Calculated properties

At the BEEF-vdW level, the tantalum tungsten platinum sulfide TaWPtS6 (Cm, monoclinic) (remark: doubtful: it includes the strain energy of another functional's geometry) shows an E_f of -0.63 eV per atom.
According to r²SCAN, the neodymium tungsten oxide Nd2WO6 (P212121, orthorhombic) (remark: 4f levels left out) has a band-gap shift per unit pressure of 4.5 meV/GPa, a computed band-gap deformation potential dE_g/d ln V of -0.59 eV, a computed derivative of the smallest direct gap with respect to ln V of -0.19 eV and a bulk modulus of 133 GPa.
At the r²SCAN level, Ba7Pt(BO3)6 (R-3) shows an avg. Bader vol. (Ba) of 24.0 Å³, an avg. Bader vol. (Pt) of 13.3 Å³, an avg. Bader vol. (B) of 1.7 Å³ and an avg. Bader vol. (O) of 15.5 Å³.
According to r²SCAN, antifluorite Li2Se (Fm-3m, cubic) (300 K) has a cubic anharmonic force as a percentage of the harmonic force at classical thermal displacements of 26, a % of heat-carrying phonon scattering from 4ph processes of 9 and a percentage of lattice thermal conductivity from wave-like tunnelling of 2.
At the r²SCAN+rVV10 level, a-Nb0.78Ga0.15Ti0.07Ox (remark: a learned potential made the glass; the cells have voids) shows a mass density of 4.34 g/cc.
At the r²SCAN+rVV10 with HSE06 band edges level, an antimony vacancy defect (Vac(Sb)) in Al1 Cd1 Sb1 Te1 (R3m, rhombohedral) (remark: further charges may be stable) shows a PL FWHM (300 K, hole capture, initial charge -2) of 0.24 eV.
At the GW (G0W0@r²SCAN) level, the titanium tantalum oxide TiTa2O6 (P42/mnm, tetragonal) shows a QP renormalization factor Z_VBM of 0.63 and a quasiparticle weight at the conduction band minimum of 0.72.
At the r²SCAN level, the Ni-Au compound Ni4Au3 (I4/mmm, tetragonal) shows a d_NN(Ni–Ni) of 2.39 Å and a minimum Ni–Au interatomic distance of 2.68 Å.